{"compound": "Ag2ZnSiTe4", "space_group": "I-4", "system": "Si-on-Zn antisite defect (Si_Zn)", "method": "r2SCAN+rVV10 with HSE06 band edges", "remark": "further charges may be stable", "zero-phonon energy for electron capture at a centre of charge +2 [eV]": 0.87, "dFC (electron capture, initial charge state +2) [eV]": 0.20, "mean energy of the phonons coupled to electron capture by a center of charge +2 [meV]": 20, "HR factor S, lower limit (e⁻ capture, charge state +2)": 9.8, "classical electron capture barrier for charge state +2 [eV]": 0.56, "free-to-bound emission peak (radiative electron capture, initial q = +2) [eV]": 0.67}
{"compound": "LaCuS2", "space_group": "P21/c", "system": "Co on the Cu site (Co_Cu)", "method": "r2SCAN with HSE06 band edges", "zero-phonon energy for electron capture at a centre of charge +1 [eV]": 1.40, "dFC (electron capture, initial charge state +1) [eV]": 0.31, "mean energy of the phonons coupled to electron capture by a center of charge +1 [meV]": 24, "HR factor S, lower limit (e⁻ capture, charge state +1)": 12.9, "classical electron capture barrier for charge state +1 [eV]": 0.97, "free-to-bound emission peak (radiative electron capture, initial q = +1) [eV]": 1.09}
{"compound": "Ta2O3(TeO3)2", "space_group": "P21/c", "system": "V on Ta's site, site 4e at 0.37 0.0 0.6", "method": "r2SCAN with HSE06 band edges", "0–0 transition energy for hole capture starting from charge state -1 [eV]": 2.81, "Franck–Condon relaxation energy on hole trapping by the -1 charge state [eV]": 0.81, "average phonon energy for hole capture in charge state -1 [meV]": 89, "Huang–Rhys factor S (lower bound, hole capture, q = -1)": 9.1, "ΔEb (classical, nonradiative hole capture, q = -1) [eV]": 1.23, "peak photon energy emitted if hole capture by the -1 charge state is radiative [eV]": 2.00}
{"compound": "CuMg2GaS4", "space_group": "I-42m", "system": "Cu vacancy (V_Cu)", "method": "r2SCAN with HSE06 band edges", "remark": "further charges may be stable", "zero-phonon energy for electron capture at a centre of charge 0 [eV]": 2.41, "dFC (electron capture, initial charge state 0) [eV]": 0.23, "mean energy of the phonons coupled to electron capture by a center of charge 0 [meV]": 35, "HR factor S, lower limit (e⁻ capture, charge state 0)": 6.6, "classical electron capture barrier for charge state 0 [eV]": 5.15, "free-to-bound emission peak (radiative electron capture, initial q = 0) [eV]": 2.18}
{"compound": "ErMoO4Cl", "space_group": "C2/m", "system": "S on the Cl site (S_Cl)", "method": "r2SCAN with HSE06 band edges", "0–0 transition energy for hole capture starting from charge state -1 [eV]": 2.48, "Franck–Condon relaxation energy on hole trapping by the -1 charge state [eV]": 0.84, "average phonon energy for hole capture in charge state -1 [meV]": 38, "Huang–Rhys factor S (lower bound, hole capture, q = -1)": 22.2, "peak photon energy emitted if hole capture by the -1 charge state is radiative [eV]": 1.64}
{"compound": "NaVO2F2", "space_group": "P21", "system": "O vacancy, site 2a at 0.22 0.04 0.56", "method": "r2SCAN with HSE06 band edges", "remark": "further charges may be stable", "0–0 transition energy for hole capture starting from charge state +1 [eV]": 2.44, "Franck–Condon relaxation energy on hole trapping by the +1 charge state [eV]": 0.80, "average phonon energy for hole capture in charge state +1 [meV]": 88, "Huang–Rhys factor S (lower bound, hole capture, q = +1)": 9.1, "ΔEb (classical, nonradiative hole capture, q = +1) [eV]": 0.85, "peak photon energy emitted if hole capture by the +1 charge state is radiative [eV]": 1.65}
{"compound": "La3YO6", "space_group": "R-3", "system": "Mg on the La site (Mg_La)", "method": "r2SCAN with HSE06 band edges", "zero-phonon energy for electron capture at a centre of charge 0 [eV]": 4.24, "dFC (electron capture, initial charge state 0) [eV]": 1.34, "mean energy of the phonons coupled to electron capture by a center of charge 0 [meV]": 51, "HR factor S, lower limit (e⁻ capture, charge state 0)": 26.1, "classical electron capture barrier for charge state 0 [eV]": 1.56, "free-to-bound emission peak (radiative electron capture, initial q = 0) [eV]": 2.89}
{"compound": "Te2SO7", "space_group": "Pmn21", "system": "C on O's site, site 2a at 0 0.36 0.78", "method": "r2SCAN+rVV10 with HSE06 band edges", "remark": "The perfect crystal gains by a distortion that a defect or a carrier set off in another calculation, so it is probably unstable at 0 K, and these numbers are for the undistorted form", "zero-phonon energy for electron capture at a centre of charge 0 [eV]": 2.27, "dFC (electron capture, initial charge state 0) [eV]": 2.03, "mean energy of the phonons coupled to electron capture by a center of charge 0 [meV]": 60, "classical electron capture barrier for charge state 0 [eV]": 0.01}